According to LDA, a nanosheet of SnSSe [P3m1] (layer count 5) has an energy of cleavage of 0.18 J m⁻².